Simulation summary

1. Fe-Co-Ni compound Fe4Co4Ni5 (space group I4/m): DFT-r2SCAN lattice parameter a 8.972 Å, c-axis lattice parameter 3.562 Å
2. strontium zinc antimonide SrZn2Sb2 (space group P-3m1), vanadium-for-Zn substitution, at the allowed chemical potentials that minimize its formation energy: r²SCAN+rVV10 with HSE06 band edges (remark: further charges may be stable) E_form at the VBM (q = +2) 1.35 eV, E_form at the VBM (q = +1) 0.69 eV, E_form at the VBM (q = 0) 0.64 eV, E_form at the VBM (q = -1) 1.23 eV
3. ilmenite NiTiO3 (space group R-3): r²SCAN+rVV10 (remark: with HSE06's ε∞) ω_max(Γ) with LO-TO splitting 804 cm-1
4. Ca3CuRhO6 (space group C2/c): r²SCAN shifted to the HSE06 gap n(0) 2.57, high-frequency dielectric constant 6.59, real refractive index (589 nm) 1.42, Δn (long-wavelength limit) 0.511, optical anisotropy Δn (589 nm) 0.705, direct absorption onset at α = 1 μm⁻¹ 1.63 eV
5. Ag2CuAsO4 (space group P1), interstitial O: r²SCAN with HSE06 band edges (remark: further charges may be stable) structural relaxation energy after a defect of charge -1 captures a hole 0.21 eV, mean phonon energy ħω for hole capture at q = -1 38 meV, lower limit of the Huang-Rhys parameter for hole capture at q = -1 5.5
6. Pa2ICl8 (space group C2/m): r²SCAN+rVV10 distance to the convex hull 96 meV/atom, cohesive energy 4.34 eV/atom, D_calc 3.75 g/cc, formation energy E_f calculated with spin–orbit coupling (SOC) -2.004 eV/atom
7. Si4AsN3O2 (space group Cc), P1 ordered phase, 31% dissimilar pairs: DFT (LDA) (remark: doubtful: it includes the strain energy of another functional's geometry) enthalpy of formation -1.5 eV/atom
8. TiNi3 on a Ge(110) substrate: r²SCAN with HSE06 band edges (remark: this method failed its lab check) Schottky barrier Φn 0.35 eV, Schottky barrier Φp 0.31 eV